First-principles data

r²SCAN predicts that Au3Ag4Cu2In3 in P3m1, #156 has a unit cell volume of 214.7 Å³ and a number of atoms in the cell of 12. r²SCAN gives GdHfF7 in P2_1, #4 a unit-cell volume (18 atoms) of 285.3 Å³ and a volume per atom of 15.85 Å³. r²SCAN predicts that GdSi23O47F in P1, #1 has a cell volume of 937.4 Å³ and a number of atoms in the cell of 72. r²SCAN predicts that Zr6AlC4 in Cmcm, #63 has a cell volume V of 677.2 Å³ and a number of atoms in the cell of 44. GGA-PBEsol gives Ni2MnHg in Fm-3m, #225 a cell volume V of 213.1 Å³ and a number of atoms in the cell of 16. rev-vdW-DF2 gives HfCl2Br2 in P2/c, #13 (remark: doubtful: two programs disagree under rev-vdW-DF2) a volume of the conventional unit cell of 296.7 Å³, a number of atoms in the cell of 10 and a volume per atom of 29.67 Å³. MACE-MPA-0 (machine-learned potential) gives MgZn2Se3 in P3m1 a unit cell volume of 298.5 Å³, a number of formula units Z of 2 and a volume per atom of 24.88 Å³. r²SCAN gives La2V2Ge3 in Ima2, #46 a unit-cell volume of 658.6 Å³ and a number of formula units Z of 4. r2SCAN+rVV10 gives ZrBi in Pm-3m, #221 a unit cell volume (2 atoms) of 47.82 Å³ and a volume per atom of 23.91 Å³. r²SCAN predicts that Zr3PbSnC2 in P2/m, #10 has a unit cell volume (Z = 2) of 253.8 Å³. r2SCAN+U predicts that MnFe(PO4)2 in Pmn2_1, #31 has a volume of the unit cell of 277.0 Å³ and a number of formula units Z of 2. optB86b-vdW gives Ba16CuZn3Ga4N16 in Imm2, #44 a cell volume (80 atoms) of 1769 Å³. GGA-PBEsol gives Fe3CoNi2Zn2N2 in Fmmm a unit cell volume (Z = 4) of 409.9 Å³. r2SCAN+D3(BJ)-ATM gives RbH2SI in Pmma a conventional cell volume of 320.5 Å³ and a number of formula units Z of 2. r2SCAN+rVV10 gives Rb2Te7 in R-3, #148 a conventional cell volume (hexagonal axes) of 1068 Å³ and a number of formula units Z of 3. MACE-MPA-0+D3(BJ) (machine-learned potential) gives HfZr2Pt4Bi4 in Aem2, #39 a unit cell volume (Z = 4) of 1073 Å³ and a volume per atom of 24.39 Å³. r²SCAN predicts that TiFe2Al in P4/mmm, #123 has a unit cell volume (Z = 1) of 48.62 Å³. RPBE gives CeCu2Si2 in I4/mmm, #139 a unit cell volume of 168.3 Å³, a number of formula units Z of 2 and a volume per atom of 16.83 Å³. r²SCAN predicts that Ca12Ti11Ge(BO3)24 in P-1, #2 has a unit cell volume (120 atoms) of 1248 Å³ and a volume per atom of 10.40 Å³. r²SCAN predicts that ZrReSi in P-62m has a cell volume V of 144.1 Å³, a number of formula units Z of 3 and a volume per atom of 16.01 Å³. r2SCAN+D4 gives monoclinic gallium monotelluride a cell volume V of 737.3 Å³ and a number of atoms in the cell of 24. GGA-PBEsol predicts that lutetium(III) phosphate (LuPO4) in P6_422, #181 has a volume of the conventional unit cell (18 atoms) of 245.3 Å³ and a volume per atom of 13.63 Å³. r²SCAN gives Na4BaO3 in C2/m, #12 a volume of the conventional unit cell (32 atoms) of 512.0 Å³. GGA-PBE predicts that CoPtNi in Imm2, #44 has a cell volume of 75.84 Å³, a number of formula units Z of 2 and a volume per atom of 12.64 Å³.